* RbLiCoMnSe3 (space group No. 12): r2SCAN meta-GGA unit cell volume 748.7 Å³, number of atoms in the cell 28
* PbRu2O6 (space group No. 162): r2SCAN meta-GGA unit cell volume (9 atoms) 121.7 Å³, volume per atom 13.52 Å³
* VZrCN (space group No. 99): optB88-vdW cell volume 88.28 Å³, number of atoms in the cell 8
* zinc-blende BP (space group F-43m): vdW-DF2 cell volume 100.7 Å³, number of atoms in the cell 8
* C6H6N2O2Te (space group P-1): rVV10 unit cell volume 389.5 Å³, number of formula units Z 2
* Hf2TiPd4As4 (space group No. 6): PET-OMAD-S (machine-learned potential) cell volume V (11 atoms) 188.4 Å³, volume per atom 17.13 Å³
* Ga3As2Sb (space group No. 8): DFT-LDA unit-cell volume 582.6 Å³, number of formula units Z 4, volume per atom 24.27 Å³
* CsPbF3 (space group No. 38): DFT (PBE) conventional cell volume 463.7 Å³, number of formula units Z 4
* anti-CdI2-type Ti2O: DFT (PBEsol) volume of the conventional unit cell 35.70 Å³, number of atoms in the cell 3
* Rb2MgU2Se6 (space group No. 12): r2SCAN+rVV10 volume of the conventional unit cell 705.3 Å³, number of formula units Z 2
* RbSn2Br5 (space group No. 140): optB86b-vdW unit-cell volume (Z = 4) 1009 Å³
* full-Heusler Co2FeGe: DFT-LDA conventional cell volume 173.7 Å³, number of formula units Z 4
* YIn2AlN4 (space group I4/mmm): MACE-MPA-0 (machine-learned potential) unit cell volume (Z = 2) 199.9 Å³, volume per atom 12.49 Å³
* rutile SnO2 (space group P42/mnm): SevenNet-l3i5 (machine-learned potential) unit-cell volume (Z = 2) 75.66 Å³
* BaLaGa3O7 (space group No. 35): r2SCAN meta-GGA unit cell volume (Z = 4) 722.9 Å³, volume per atom 15.06 Å³
* AgO2F (space group C2221): r2SCAN+D3(BJ) volume of the unit cell 202.4 Å³, number of formula units Z 4
* wurtzite GaSb (space group No. 186): DFT (PBEsol) unit cell volume 114.2 Å³, number of atoms in the cell 4, volume per atom 28.55 Å³
* CdAlSbSe (space group No. 160): HSE06+D3 unit cell volume (hexagonal axes, Z = 3) 333.0 Å³
* Al2TiV3O8 (space group No. 166): r2SCAN meta-GGA volume of the unit cell (hexagonal axes) 424.6 Å³, number of formula units Z 3
* Cd3Hg3S2Te4 (space group No. 6): r2SCAN meta-GGA volume of the conventional unit cell (Z = 1) 385.0 Å³
* InTe (space group R3m): PET-OMAD-S+D3(BJ) (machine-learned potential) unit cell volume (hexagonal axes, Z = 6) 391.8 Å³, volume per atom 32.65 Å³
* Cs2K2Mg4Sb3As (space group No. 107): HISS conventional cell volume 803.7 Å³, number of formula units Z 2
* Pb3Sb4O13 (space group No. 160): r2SCAN meta-GGA cell volume (hexagonal axes, Z = 3) 864.0 Å³
* CaMgZn2Cd (space group No. 119): HSE06 hybrid DFT cell volume (10 atoms) 226.0 Å³